[DFT-PBEsol] delafossite silver indium oxide, +2% strain along [11-20], no Poisson relaxation: lowest optical phonon at the zone centre (negative if imaginary) = 83.82 cm⁻¹
[mBJ] SnGe5SSe5 (Pm): calculated widest gap near the Fermi level = 0.400 eV, calculated gap between filled and empty levels = 0.400 eV
[r2SCAN+rVV10 with HSE06 band edges] InTe (R3m), Se on Te's site, site 3a at 0 0 0.28, in the growth that favours it most: formation energy with Fermi level in mid gap = 0.08 eV
[N12-SX] Au2GeSe3 (No. 8): calculated band gap = 0.00 eV
[DFT-r2SCAN] Ge3Sb4O12 (No. 220), at 600 kelvin: cubic forces at classical thermal displacements percent of harmonic = 22, four phonon percent of heat carrying phonons scattering = 13
[DFT-r2SCAN] AgSb (No. 2): states at the Fermi level per eV per atom of its element (Ag 4d) = 0.058, states at the Fermi level per eV per atom of its element (Sb 5s) = 0.043, states at the Fermi level per eV per atom of its element (Sb 5p) = 0.45
[r2SCAN+rVV10] Pa2LiKS6 (No. 146): distance to the next valence band = 0.00 eV
[r2SCAN with HSE06 band edges] Ti3Ga/amorphous Al2O3 interface (remark: a learned potential made the glass; doubtful): hole barrier = 4.628 eV
[DFT-r2SCAN] Li4FePo3O12 (P2): energy above hull = 122 meV/atom, cohesive energy = 3.87 eV/atom, density = 6.32 g/cm³
[DFT-r2SCAN] BeNa2SiS4 (No. 82): field gradient Vzz (Be) = 0.163 ×10²¹ V/m², field gradient's asymmetry (Be) = 0.00, quadrupole coupling size (Be) = 0.209 MHz, highest NQR line (Be) = 0.104 MHz, field gradient Vzz (Si) = 1.13 ×10²¹ V/m², field gradient's asymmetry (Si) = 0.00
[DFT-r2SCAN] Zn5Pt2Sr5 (10-2) (No. 12): surface energy = 0.60 J/m²
[r2SCAN with HSE06 band edges] sulvanite-type copper vanadium selenide, interstitial H atom: zero phonon line (electron capture at charge +1) = 0.97 eV, relaxation energy (electron capture at charge +1) = 0.10 eV, mean phonon energy (electron capture at charge +1) = 61 meV, classical barrier to nonradiative capture (electron capture at charge +1) = 1.87 eV, emission peak if radiative (electron capture at charge +1) = 0.87 eV, emission width at 300 K (electron capture at charge +1) = 0.20 eV
[DFT-r2SCAN] strontium orthogermanate (Sr2GeO4) (No. 11): elastic constant (C11) = 124 GPa, elastic constant (C12) = 32.8 GPa, elastic constant (C13) = 60.7 GPa, elastic constant (C22) = 76.2 GPa, elastic constant (C23) = 39.5 GPa, elastic constant (C33) = 144 GPa
[rev-vdW-DF2] CaZrIr4Si4 (P4/mmm), Ru substituting for Ir, 1 in 12 (remark: doubtful: it includes the strain energy of another functional's geometry): substitution energy = 0.29 eV
[DFT-PBEsol] Sr4Ga3Ge (Pmm2): energy of formation = -0.48 eV per atom
[DFT-r2SCAN] BiMn2Te (No. 187): electrons per atom (filled shells, Te 5s) = 1.9, band centre from the Fermi level (filled shells, Te 5s) = -11.87 eV, electrons per atom (filled shells, Te 5p) = 4.9, band centre from the Fermi level (filled shells, Te 5p) = -3.50 eV
[DFT-r2SCAN] MgHfAu4 (C2/m): plasma frequency = 4.52 eV, rms Fermi velocity = 6.84 ×10⁵ m/s, resistivity times mean free path = 17.7 ×10⁻¹⁶ Ω m², lowest plasma frequency = 3.51 eV, highest plasma frequency = 5.09 eV, resistivity times mean free path along best axis = 13.4 ×10⁻¹⁶ Ω m²
[r2SCAN + SOC] ZrInCuSe3 (No. 63) (remark: The undoped crystal's own electrons and holes change the coefficient by 10 μV/K or more up to 10¹⁹ per cm³ at 600 K and up to 10²⁰ at 900 K, and the second set's often at heavier doping and lower temperature too. Those values hang on the gap, and on giving electrons and holes the same relaxation time. r2SCAN usually makes a gap too narrow. HSE06 gives these bands a gap of 0.78 eV): undoped Seebeck coefficient (a, 300 K) = -556 μV/K, undoped Seebeck coefficient (a, 600 K) = -314 μV/K, undoped Seebeck coefficient (a, 900 K) = -214 μV/K, undoped Seebeck coefficient (b, 300 K) = 706 μV/K, undoped Seebeck coefficient (b, 600 K) = 388 μV/K, undoped Seebeck coefficient (b, 900 K) = 284 μV/K
[DFT-r2SCAN] In4BaGe2Si (No. 123), constrained to the BaMg4Ge2Si lattice: density of states within about 0.2 eV of the Fermi level = 0.480 states/eV per atom
[DFT-HSE06] Ta2Ti3Mn (R-3m): volume = 15.9 Å³ per atom
[r2SCAN+rVV10] Ca(111)/CaIr2P2(0001) stack (remark: this method failed a lab check: work of separation): work of separation = 2.43 J/m²
[r2SCAN+rVV10] SnNb2Te4 (P21/c): shear modulus = 23.1 GPa, Young's modulus = 57.6 GPa, Poisson ratio = 0.24, density = 6.89 g/cm³, hydrostatic bulk modulus = 28.0 GPa, universal anisotropy index = 6.1
[r2SCAN shifted to the HSE06 gap] K6PbO5 (I4mm): refractive index at 589 nm (across c) = 1.92, refractive index at 589 nm (along c) = 1.85
[r2SCAN with HSE06 band edges] MgTe2O5 (No. 60), antisite Mg on the Te sublattice, under the most favorable growth conditions for the defect (remark: further charges may be stable): formation energy with Fermi level at valence band top (charge -1) = 3.39 eV, formation energy with Fermi level at valence band top (charge -2) = 4.86 eV